Calculated properties

1. Pb2Mg2SnSe5 in R3m, no. 160: PET-MAD-S 1.6 (machine-learned potential) lowest optical phonon frequency at Γ (imaginary shown as negative) 20.37 cm-1
2. MnRhZn6 in Fm-3m: r²SCAN compression modulus 123 GPa
3. CaAcBiTe in R3m, no. 160: r2SCAN+rVV10 m_h (∥ ab) 0.51 m_0, m_h* along c 0.64 m_0
4. CrH2 in I4/mmm, no. 139: r²SCAN rms atomic displacement of chromium per Cartesian direction at 0 K 0.043 angstrom, rms atomic displacement of hydrogen per Cartesian direction at 0 K 0.130 angstrom
5. In7AlP8 in F-43m, no. 216: r2SCAN and r2SCAN+rVV10 (remark: signs depend on the cell's orientation) ionic Pockels coefficient r41 -0.57 pm/V
6. θ-Ni2Si: optB86b-vdW calculated VBM–CBM gap 0.00 eV; vs experiment: Ni2Si (Pnma): band gap = 0 eV (metallic, no gap)
7. Ag2ZrSiO5 in Pnma, no. 62: HSEsol calculated VBM–CBM gap 2.82 eV
8. Cu2Mn(AsO4)2 in P-1: r2SCAN+U B/G ratio 2.59, longitudinal wave velocity 5.57 km/s, shear sound velocity 2.81 km/s, Debye-averaged speed of sound 3.15 km/s, θ_Debye 409 K, κ_ph,min 1.2 W/mK